DFT results

## CeTlKBr6 in P42nm, #102
r2SCAN+rVV10 results
volume of the unit cell: 721.4 Å³
number of formula units Z: 2

## AlNi4La in Cmmm, #65
DFT-r2SCAN results
cell volume V: 175.7 Å³
number of atoms in the cell: 12

## AgCu3Pt8 in P-4m2, #115
DFT-PBEsol results
unit cell volume (Z = 1): 194.0 Å³

## Bi2GaIn in I-42d, #122
PET-OMAD-S (machine-learned potential) results
volume of the unit cell: 554.3 Å³
number of formula units Z: 4

## Ag8SrBa3As8 in I4/mmm, #139
DFT-PBE results
cell volume: 950.5 Å³
number of atoms in the cell: 40
volume per atom: 23.76 Å³

## CoCu2Sr2O5 in C2, #5
PBE+U results
volume of the unit cell (Z = 2): 258.4 Å³

## PaSiSe in Immm, #71
DFT-r2SCAN results
unit-cell volume (12 atoms): 288.8 Å³

## ScGeS in P4/nmm, #129
rev-vdW-DF2 results
unit cell volume: 109.7 Å³
number of atoms in the cell: 6

## monoclinic AlNbO4 in C2/m
r2SCAN+rVV10 results
unit-cell volume: 280.3 Å³
number of atoms in the cell: 24
volume per atom: 11.68 Å³

## SnGeSb4Te8 in Cm
PET-MAD-S 1.6 (machine-learned potential) results
volume of the unit cell: 957.0 Å³
number of atoms in the cell: 28

## In4Ag2PdLa in R-3m, #166
DFT-PBEsol results
cell volume (hexagonal axes, 24 atoms): 521.2 Å³

## CoMoNbTi in F-43m, #216
AM05 results
unit cell volume: 232.1 Å³
number of atoms in the cell: 16